Calculated properties

Formula & Symmetry & Case & Functional & Result \\
\hline
Sc16ZnGa7Al8 & Fm-3m & - & r2SCAN & bulk modulus 82 GPa \\
CeMnIrO6 & P-31c & - & r²SCAN+U & sizes of spin moments (with spin-orbit coupling, Mn) 4.01 μB; sizes of spin moments (with spin-orbit coupling, Ir) 0.84 μB; sizes of spin moments (with spin-orbit coupling, O) 0.17 μB; net spin moment (with spin-orbit coupling) 2.17 μB per formula unit \\
Au$_8$Mn & I4/mmm & - & PBEsol & resistivity at 300 K 13.0 μΩ cm \\
AgF$_5$Mg$_2$ & Cmcm & positive charge carriers (holes) & HSE06 with spin–orbit coupling & Seebeck coefficient at 600 K (doping 1e+18 per cm³) 799 μV/K; Seebeck coefficient at 600 K (doping 1e+19 per cm³) 600 μV/K; Seebeck coefficient at 600 K (doping 1e+20 per cm³) 402 μV/K; Seebeck coefficient at 600 K (doping 1e+21 per cm³) 203 μV/K \\
Cs4Au2HBr & P2/m & - & r²SCAN+rVV10 & quadrupole coupling size (Br) 5.20 MHz; highest NQR line (Br) 2.82 MHz \\
NbO$_6$Pb$_2$Ti & P4/mmm & - & HSE06 & formation energy -2.16 eV per atom \\
Hf$_2$PdS$_6$ & P-1 & - & LDA & calculated smallest direct gap 0.683 eV \\
Au$_3$Ga$_2$In & P2$_1$/m & - & r2SCAN & states at Fermi level with spin-orbit coupling 0.31 per eV per atom \\